Simulation summary

| crystal | symmetry | case | theory | remark | result |
|---|---|---|---|---|---|
| ZnInGaO4 | R3m, rhombohedral | - | HSE06 with spin-orbit coupling where it matters, at 300 K | - | n-type DOS effective mass md* at the HSE06 level 0.25 mₑ |
| ScAu6Zn6 | Immm, orthorhombic | - | DFT-r2SCAN | - | plasma frequency 4.90 eV; rms Fermi velocity ⟨v_F²⟩^(1/2) 6.76 ×10⁵ m/s; product of electrical resistivity ρ and carrier mean free path λ 15.1 ×10⁻¹⁶ Ω m²; minimum plasma frequency 4.71 eV; maximum Drude plasma frequency 5.27 eV; best-axis ρλ 13.9 ×10⁻¹⁶ Ω m² |
| K2MnSi3O8 | P1, triclinic | - | DFT-HSE06 | - | calculated electronic band gap 4.04 eV |
| Mo6AlGe | Pm-3, cubic | - | DFT-r2SCAN | - | ħΩ_p 5.1 eV; vF,rms 0.53 ×10⁶ m/s; Allen–Dynes logarithmically averaged phonon energy 23 meV; λ-weighted rms phonon frequency √⟨ω²⟩ 25 meV; λ⟨(ħω)²⟩ 300 meV²; phonon energy at 50% of the integrated e-ph coupling strength λ 23 meV |
| Zn3BeS4 | I-42m, tetragonal | - | DD-r²SCANH with spin-orbit coupling | - | calculated electronic band gap 4.59 eV |
| Sc3WN5 | P-1, triclinic | - | DFT-r2SCAN | - | calculated direct gap Eg^dir 1.62 eV |
| Hf3ZnSi3(113) surface | C2/m, monoclinic | - | DFT-r2SCAN | - | work function φ 4.33 eV |
| Ag2HgBr2I2 | P1, triclinic | - | PET-OMat-S (machine-learned potential) | without LO-TO splitting | ω_max(Γ) 132 cm⁻¹ |
| RuCuZn2 | Fm-3m, cubic | - | DFT-r2SCAN | - | real dielectric function ε1(633 nm) -3.0; imaginary part of the dielectric function at 633 nm 15 |
| film of β-Mo2N(001) on TaN(11-20) [P-62m] | - | - | r²SCAN+rVV10 | - | shortest interfacial contact distance 2.03 Å |
| thortveitite-type In2Si2O7 | - | Al replacing Si | r²SCAN with HSE06 band edges | further charges may be stable | zero-phonon line energy E_ZPL for capture of an electron by the defect with charge 0 3.31 eV; relaxation energy for electron capture in charge state 0 1.11 eV; mean phonon energy ħω for electron capture at q = 0 67 meV; lower limit of the Huang-Rhys parameter for electron capture at q = 0 16.5; classical nonradiative multiphonon (NMP) barrier for electron capture in charge state 0 1.10 eV; emission peak energy for radiative electron capture in charge state 0 2.21 eV |
| VMn2B4 | Immm | - | r²SCAN+DMFT at 600 K with a fixed double counting, paramagnetic | - | DMFT spectral gap in the paramagnetic state 0.0 eV; largest instantaneous local magnetic moment along one axis from DMFT 2.25 μ_B; DMFT persistent local moment 1.32 μ_B |
| LiAlSe2(010) surface | Pna2_1, orthorhombic | d_slab = 8.3 Å | DFT-PBEsol | - | surface formation energy 0.49 J/m2 |
| EuAl4S7 | Pmn2_1, orthorhombic | - | DFT-r2SCAN | - | magnetic moment per atom 0.58 Bohr magnetons per atom |
| La2CoAg | Amm2 | - | DFT-r2SCAN | - | resistivity–mean free path product along the worst axis 42.7 ×10⁻¹⁶ Ω m² |
| Ca2(O2)F2 | C2/m, monoclinic | - | DFT-r2SCAN | - | shear elastic modulus 45.3 GPa; Young modulus 117 GPa; Poisson's ratio ν 0.29; mass density 3.23 g/cm3; bulk modulus of elasticity 90.5 GPa; universal anisotropy factor AU 0.21 |
| C15H17Cl2NO | Cc | - | r²SCAN+rVV10 | - | average Bader volume per C atom 8.9 Å^3; average Bader volume per H atom 6.5 Å^3; average Bader volume per O atom 14.0 Å^3; average Bader volume per N atom 10.9 Å^3; average Bader volume per Cl atom 30.0 Å^3 |
| MgPtSi(101) surface | Pnma, orthorhombic | terminated by Mg2Si over Pt | DFT-r2SCAN | - | mean tensile surface stress (τ11 + τ22)/2 -0.2 N/m |
| Na2In2SiS6 | Cc, monoclinic | - | DFT-r2SCAN | signs depend on the cell's orientation | linear electrooptic coefficient r11 (ionic term) -0.69 pm/V; linear electrooptic coefficient r53 (ionic term) 0.23 pm/V; linear electrooptic coefficient r31 (ionic term) 0.20 pm/V; linear electrooptic coefficient r51 (ionic term) -0.51 pm/V; linear electrooptic coefficient r23 (ionic term) -0.41 pm/V; linear electrooptic coefficient r33 (ionic term) -0.34 pm/V |
| InAl2N3 | Cmc21 | - | derived from r²SCAN and from AFQMC on cohesion (with the RPA's size correction) | - | cohesive energy per unit volume (AFQMC) 0.4366 eV/Å³ |
| InSbSe4 | P1, triclinic | - | HSE06+D3(BJ) | doubtful: it includes the strain energy of another functional's geometry | energy per atom referenced to the P2/m atomic arrangement -26.83 meV/atom |
| Cu2Se3 | P2/m, monoclinic | - | r²SCAN+rVV10 | - | magnetic moment per atom 0.00 Bohr magnetons per atom |
| Pb2YSbO6 | C2/m, monoclinic | - | DFT-r2SCAN | - | B0 140 GPa |
| B4PAs2Sb | Pmm2, orthorhombic | (100) plane strained biaxially by +1% | DFT-r2SCAN | - | unit cell dimension a 3.407 Å; unit cell dimension b 3.453 Å; unit cell dimension c 9.820 Å; mass density 4.970 g/cm3; average nearest-neighbour interatomic distance 2.081 Å; smallest first-neighbour distance of phosphorus 2.031 Å |
| Cu2InCrO4 | P-3m1, trigonal | - | DFT-HSE06 | - | calculated electronic band gap 2.14 eV |
| LaPt2Al9 | I4_1/amd, tetragonal | - | DFT-r2SCAN | - | Vzz(La) -1.37 ×10²¹ V/m²; electric field gradient asymmetry η at the lanthanum nucleus 0.00; absolute value of eQV_zz/h at the lanthanum nucleus 6.84 MHz; highest La NQR frequency 1.46 MHz |
| GeSi3 | I-42d | -1.5% uniaxial strain along [100] | DFT-r2SCAN | - | lowest optical phonon frequency at Γ (imaginary shown as negative) 122.2 cm⁻¹ |
| Sc5Co2Te | I4/mcm, tetragonal | - | r²SCAN + SOC | - | spin part of the magnetisation 0.07 T |
| Sc2Br2Cl | C2/m | - | r²SCAN+rVV10 | - | electron DOS effective mass 3.4 mₑ; effective density of states at the conduction band edge at room temperature 1.6e+20 cm⁻³; spacing of the two lowest CBs 0.09 eV; effective mass of holes 3.7 mₑ; density-of-states mass md* for holes 3.6 mₑ; hole effective density of states (Nv) at room temperature 1.7e+20 cm⁻³ |
| Li3NbO4 | P2/c | N on O's site, site 4g at 0.27 0.39 0.5, in the growth that favours it most | r²SCAN with HSE06 band edges | further charges may be stable | defect formation energy ΔHD,q (q = 0, EF = EV) 2.58 eV; defect formation energy ΔHD,q (q = -1, EF = EV) 4.45 eV |
| Ti8Ga4CN3 | P-3m1, trigonal | - | DFT-r2SCAN | metallic, and in good metals electrons carry most of the heat | K/μ 1.39; longitudinal elastic wave velocity (vl) 7.56 km s⁻¹; transverse sound velocity 4.59 km s⁻¹; average sound velocity 5.07 km s⁻¹; Debye temperature θD 641 K; minimum phonon thermal conductivity 1.7 W/m-K |
| Sc4AuC2As | P-6m2, hexagonal | - | DFT-r2SCAN | - | ε2^inter(3 eV) 9.7; ε2^inter(5 eV) 7.3 |